At the HSE06 hybrid DFT level, Sc2Ni5RhB4 [Cmmm] shows a formation energy from the elements of -0.54 eV/atom.

According to r2SCAN meta-GGA, LiSc(BH4)4 [Ccc2] has a formation energy from the elements of -0.29 eV/atom.

According to r2SCAN meta-GGA, tetragonal TaNb$_{2}$Mn$_{3}$ [P4/mmm] has a formation energy from the elements of -0.03 eV/atom.

At the PBEsol+D3(BJ) level, cubic KNa$_{2}$As [Fm-3m] shows a formation energy from the elements of -0.51 eV/atom.

According to rVV10, monoclinic ZrMo$_{2}$Se$_{4}$Te$_{2}$ [Cm] has a formation energy from the elements of -0.58 eV/atom.

According to r2SCAN meta-GGA, tetragonal ZrNb$_{2}$Pd$_{9}$ [I4/mmm] has a formation energy from the elements of -0.56 eV/atom.

According to r2SCAN meta-GGA, monoclinic Zn$_{3}$SeS$_{2}$ [Cc] has a formation energy from the elements of -0.93 eV/atom.

At the r2SCAN+rVV10 level, rhombohedral Fr$_{5}$AgSb$_{2}$ [R-3m] shows a formation energy from the elements of -0.48 eV/atom.